* Cs₄Sr₄AsPBi₂ (I4mm): r²SCAN unit cell volume 1087 Å³, number of atoms in the cell 24
* TaZrC (P3m1): MACE-MPA-0 (machine-learned potential) unit cell volume 45.38 Å³, number of formula units Z 1, volume per atom 15.12 Å³
* Sr₂SnRuO₆ (I4/m): PBE unit cell volume (20 atoms) 264.0 Å³
* PtAu2 (P-3m1): HSE06 unit cell volume 49.88 Å³, number of formula units Z 1, volume per atom 16.63 Å³
* GeSi₅ (Imm2): SCAN+rVV10 unit cell volume (12 atoms) 243.2 Å³, volume per atom 20.27 Å³
* Ca2LaPaN4 (P2/m): r²SCAN unit cell volume 130.4 Å³, number of formula units Z 1
* LiAgAuSn (F-43m): PET-OMat-S (machine-learned potential) unit cell volume (Z = 4) 295.8 Å³
* WSBr₄ (tungsten thiotetrabromide) (P1̄): HSE06+D3 unit cell volume 398.4 Å³, number of atoms in the cell 12, volume per atom 33.20 Å³
* Fe₆GaSb₃ (R3m): r²SCAN unit cell volume (hexagonal axes) 482.4 Å³, number of formula units Z 3, volume per atom 16.08 Å³
* Fe₅Rh₂Pd₃ (C2/m): r²SCAN unit cell volume (40 atoms) 545.6 Å³, volume per atom 13.64 Å³
* BaNb₂O₄ (Cmm2): r²SCAN unit cell volume (Z = 4) 400.7 Å³
* CaAg₃Zn₂ (Cmcm): r²SCAN unit cell volume (24 atoms) 475.7 Å³